We ran GGA-PBEsol on A15 Nb3Ga and found that its unit cell volume is 134.1 Å³ and its number of formula units Z is 2. When Au6Si in R-3 is calculated with PBEsol+SOC, the unit cell volume (hexagonal axes, Z = 3) is 351.3 Å³. We ran r²SCAN on Rh2InSn2 in No. 164 and found that its unit cell volume (5 atoms) is 97.05 Å³. When SnGeSi4O12 in No. 5 is calculated with GGA-PBEsol, the unit cell volume (Z = 2) is 489.0 Å³. We ran r²SCAN on Ca2La2Zn3 in No. 166 and found that its unit cell volume (hexagonal axes, Z = 3) is 601.6 Å³. When LaAlO3 in No. 74 is calculated with GGA-PBEsol, the unit cell volume is 216.6 Å³ and the number of formula units Z is 4. We ran AM05 on K2NiF4-type Rb2ZnF4 and found that its unit cell volume (14 atoms) is 240.0 Å³. When Rb2KNaH4 in Cmcm is calculated with r²SCAN, the unit cell volume is 777.6 Å³, the number of formula units Z is 4 and the volume per atom is 24.30 Å³. When TiMoPtCu in No. 47 is calculated with WC, the unit cell volume (Z = 1) is 56.96 Å³ and the volume per atom is 14.24 Å³. When ScPt2Cd in I-4m2 is calculated with AM05, the unit cell volume (Z = 2) is 133.1 Å³. We ran GGA-PBEsol on In2AlGaS4 in No. 121 and found that its unit cell volume is 355.5 Å³, its number of formula units Z is 2 and its volume per atom is 22.22 Å³. When Ba(C6H4O2N)(NO3) in P-1 is calculated with r2SCAN+rVV10, the unit cell volume (Z = 2) is 407.5 Å³. When Cs2PdF4 in C2/m is calculated with r²SCAN, the unit cell volume is 319.5 Å³ and the number of formula units Z is 2. We ran r²SCAN on Pd2Mn3Ni2 in No. 42 (remark: doubtful: it relaxed to a cell whose proportions differ from the given one's by over 8%) and found that its unit cell volume is 390.7 Å³ and its number of formula units Z is 4. When La2CrMoO6 in P21/c is calculated with r²SCAN, the unit cell volume (20 atoms) is 250.0 Å³. We ran GGA-PBE on SrPb2Zr3O9 in No. 38 and found that its unit cell volume (30 atoms) is 449.5 Å³. We ran HISS on KLu2FeO6 in No. 148 and found that its unit cell volume (hexagonal axes) is 406.2 Å³ and its number of atoms in the cell is 30. When Pd2FeNiO4 in No. 12 is calculated with GGA-PBE, the unit cell volume is 173.5 Å³ and the number of formula units Z is 2. We ran LDA+U on Pb2ScVO6 in No. 38 and found that its unit cell volume is 257.0 Å³ and its number of atoms in the cell is 20. We ran GFN1-xTB (tight binding) on CuAu-ordered InGaP2 in No. 115 and found that its unit cell volume is 96.25 Å³ and its number of formula units Z is 1. When CaPdZn in No. 62 is calculated with r²SCAN, the unit cell volume (12 atoms) is 239.3 Å³ and the volume per atom is 19.94 Å³. When chalcopyrite MgSiAs2 in I-42d is calculated with optB88-vdW, the unit cell volume (Z = 4) is 384.1 Å³ and the volume per atom is 24.01 Å³. When Pt4Ge in Cmmm is calculated with r2SCAN+SOC, the unit cell volume (Z = 2) is 161.0 Å³. We ran r²SCAN on Cs3Cd2PaO6 in No. 164 and found that its unit cell volume (Z = 1) is 287.6 Å³ and its volume per atom is 23.97 Å³.